Simulation summary

1. TiIn [P4/mmm]: r²SCAN net spin moment 0.00 Bohr magnetons per atom
2. HfZrPd6 [P4/mmm]: LDA (remark: doubtful: the average over energy may be far from the value at the Fermi level itself, and can even change the other way) N(E) within ~0.4 eV of EF 0.660 states/eV per atom
3. monoclinic GaBiSrO5 [No. 15]: r²SCAN total (electronic + ionic) dielectric constant 15.8
4. rhombohedral K2TiO6H6 [No. 148]: HSE06 calculated min. direct gap 5.06 eV, calculated band-gap energy (incl. SOC) 5.06 eV
5. tetragonal Nb3Sr2RbO10 [No. 123], electron transport: r²SCAN with spin–orbit coupling maximum PF/τ at 900 K with a Seebeck coefficient of at least 100 μV/K in magnitude 11 ×10¹⁰ W/(m K² s)
6. rhombohedral Sb2Te2Se(0001)/cubic C(111) interface: r²SCAN+rVV10 with HSE06 band edges valence-band offset (film minus the substrate) 1.37 eV, conduction-band offset (film minus the substrate) -3.73 eV
7. stannite Cu2HgSiTe4 [I-42m]: r²SCAN+rVV10 valence-band separation Ev1 − Ev2 0.00 eV
8. tetragonal SnMn2CrN [No. 123]: r²SCAN plasma energy 3.18 eV, vF,rms 4.26 ×10⁵ m/s, interconnect figure of merit ρλ 21.2 ×10⁻¹⁶ Ω m², minimum plasma energy ħω_p 1.73 eV, ħω_p (max) 3.70 eV, figure of merit ρλ along the optimal transport axis 15.9 ×10⁻¹⁶ Ω m²